DFT results

Formula  Space group  Method  Result
YZrSb  I4/mmm  WC  unit-cell volume (Z = 4) 295.0 Å³
YTeCl  P4/nmm  r2SCAN+rVV10  volume of the conventional unit cell 151.0 Å³; number of formula units Z 2; volume per atom 25.16 Å³
La3BiO6  P21/c  r²SCAN  unit cell volume (Z = 4) 732.0 Å³
NiIr3Si2  P21/m  r²SCAN  unit cell volume 154.0 Å³; number of formula units Z 2
MgTi2O4  I41/a  r2SCAN+U  volume of the unit cell 314.7 Å³; number of atoms in the cell 28
Sc6In2BN  P4/mmm  SevenNet-0 (machine-learned potential)  unit cell volume 191.7 Å³; number of formula units Z 1
BaMgSb  I4/mmm  r2SCAN+rVV10  volume of the conventional unit cell 389.8 Å³; number of formula units Z 4
MgAg2SnTe4  I-42m  PET-OMAD-S (machine-learned potential)  unit cell volume (16 atoms) 524.5 Å³